Crystal  Space group  Functional  Result
trigonal B₆PN₅  P31m  r2SCAN  conventional cell volume (12 atoms) 81.92 Å³
tetragonal Mg₂PdIn₂  I4mm  r2SCAN+rVV10  volume of the conventional unit cell (Z = 2) 199.0 Å³
hexagonal diamond Si  P6₃/mmc  SCC-DFTB (tight binding)  unit cell volume (4 atoms) 81.47 Å³
cubic Sc₄AgIn₃  Im-3m  r2SCAN  unit cell volume (Z = 2) 349.3 Å³
monoclinic Cs₂Rh₂NiS₄  Cm  PBEsol  cell volume V (36 atoms) 880.3 Å³
orthorhombic AlBNP  Pmc2₁  LAK  unit cell volume 93.41 Å³; number of atoms in the cell 8; volume per atom 11.68 Å³
trigonal GaY₂N₃  P3m1  MACE-MPA-0 (machine-learned potential)  cell volume (12 atoms) 196.0 Å³
Mg4VPAs6  Cm  PBEsol+U  conventional cell volume (Z = 2) 591.6 Å³
cubic CaAg₂In  Fm-3m  r2SCAN-L  unit cell volume (Z = 4) 349.9 Å³; volume per atom 21.87 Å³
monoclinic Ga₂B₃  C2/m  r2SCAN  cell volume V (80 atoms) 960.8 Å³
trigonal Mg₄ZnS₅  P3m1  HSE06  unit cell volume 182.7 Å³; number of formula units Z 1; volume per atom 18.27 Å³
rhombohedral AlBP₂  R3m  PET-OMat-S (machine-learned potential)  unit cell volume (hexagonal axes) 194.0 Å³; number of formula units Z 3
monoclinic Ba₆Ge₂ON  P2₁/c  r2SCAN+rVV10  cell volume V (Z = 2) 618.0 Å³; volume per atom 30.90 Å³
monoclinic SrRh₂Bi₂  P2₁/m  r2SCAN  unit cell volume (10 atoms) 241.9 Å³
tetragonal ZrTiCu  I4mm  r2SCAN+rVV10  cell volume 102.2 Å³; number of atoms in the cell 6
rhombohedral Hg₂STe  R3m  PBEsol  unit cell volume (hexagonal axes) 359.7 Å³; number of formula units Z 3
InGa2P2As  Imm2  PET-OMAD-S (machine-learned potential)  cell volume 270.8 Å³; number of atoms in the cell 12; volume per atom 22.57 Å³
orthorhombic Ca₂PtZn  Amm2  PBE  unit cell volume (8 atoms) 198.9 Å³
orthorhombic In₃AlAs₄  Fmm2  HSE06  volume of the unit cell 861.6 Å³; number of formula units Z 4
cubic BaSrGaSbO₆  F-43m  HSE06  unit cell volume (Z = 4) 504.0 Å³
Mg3ZnS2O2  Cmmm  PBEsol  cell volume (16 atoms) 219.5 Å³
B2 RuGa  -  PBE  volume of the unit cell 27.72 Å³; number of formula units Z 1
KAs4O6I  P6/mmm  PET-MAD-S 1.6 (machine-learned potential)  unit cell volume (12 atoms) 224.8 Å³
PdAu3  I4/mmm  r2SCAN  unit cell volume 134.6 Å³; number of atoms in the cell 8; volume per atom 16.82 Å³